First-principles data

1. VMgRbO4 [F-43m]: DFT (r2SCAN) energy separation between the two highest valence bands 0.00 eV
2. La(BH4)3 [Fm-3c]: DFT (r2SCAN) energy separation between the two highest valence bands 0.00 eV
3. Na2In2B2P4O16(OH)2 [P21/c]: DFT (r2SCAN) energy separation between the two highest valence bands 0.00 eV
4. PbSrGeO5 [C2/c]: DFT (r2SCAN) energy separation between the two highest valence bands 0.16 eV